La4O7S3Si2 (space group #141), at T = 300 K | DFT (r2SCAN) | phonon frequency at which cumulative κ_lat reaches 50% of the total: 46 cm^-1 | phonon frequency at which cumulative κ_lat reaches 90% of the total: 143 cm^-1
C2TaTi (space group #123), at T = 600 K | DFT (r2SCAN) | phonon frequency at which cumulative κ_lat reaches 50% of the total: 104 cm^-1 | phonon frequency at which cumulative κ_lat reaches 90% of the total: 284 cm^-1
BaN4SrTi2 (space group #99), at T = 300 K | DFT (r2SCAN) | phonon frequency at which cumulative κ_lat reaches 50% of the total: 72 cm^-1 | phonon frequency at which cumulative κ_lat reaches 90% of the total: 449 cm^-1
Al3MnS8Zn2 (space group #166), at T = 600 K | DFT (r2SCAN) | phonon frequency at which cumulative κ_lat reaches 50% of the total: 60 cm^-1 | phonon frequency at which cumulative κ_lat reaches 90% of the total: 174 cm^-1
CuF6Fe (space group #148), at T = 300 K | r2SCAN+U | phonon frequency at which cumulative κ_lat reaches 50% of the total: 84 cm^-1 | phonon frequency at which cumulative κ_lat reaches 90% of the total: 267 cm^-1
S2Se3Sr6Te (space group #12), at T = 600 K | r2SCAN+rVV10 | phonon frequency at which cumulative κ_lat reaches 50% of the total: 48 cm^-1 | phonon frequency at which cumulative κ_lat reaches 90% of the total: 101 cm^-1
Ca7N6Sn (space group #72), at T = 300 K | DFT (r2SCAN) | phonon frequency at which cumulative κ_lat reaches 50% of the total: 63 cm^-1 | phonon frequency at which cumulative κ_lat reaches 90% of the total: 210 cm^-1
AsCs2LiO4 (space group #36), at T = 300 K | DFT (r2SCAN) | phonon frequency at which cumulative κ_lat reaches 50% of the total: 32 cm^-1 | phonon frequency at which cumulative κ_lat reaches 90% of the total: 119 cm^-1